Simulation summary

When GaNiMg4 (C2/c) is calculated with r²SCAN, the energy above hull is 71 meV/atom, the cohesive energy is 2.51 eV/atom, the states at Fermi level is 0.36 per eV per atom, the unenhanced Sommerfeld coefficient is 5.16 mJ/(mol K²) and the density is 3.31 g/cm³. When CuMgY (Cmcm) is calculated with r²SCAN, the energy above hull is 22 meV/atom, the cohesive energy is 3.42 eV/atom, the states at Fermi level is 0.66 per eV per atom, the unenhanced Sommerfeld coefficient is 4.68 mJ/(mol K²) and the density is 4.61 g/cm³. When Ga5CoZr3 (P-62m) is calculated with r²SCAN, the energy above hull is 0.0 meV/atom, the cohesive energy is 4.62 eV/atom, the states at Fermi level is 0.36 per eV per atom, the unenhanced Sommerfeld coefficient is 7.74 mJ/(mol K²) and the density is 7.56 g/cm³. When VWRu (P4/nmm) is calculated with r²SCAN, the energy above hull is 101 meV/atom, the cohesive energy is 6.43 eV/atom, the states at Fermi level is 0.59 per eV per atom, the unenhanced Sommerfeld coefficient is 4.17 mJ/(mol K²), the density is 12.99 g/cm³ and the formation energy with spin-orbit coupling is -0.111 eV/atom.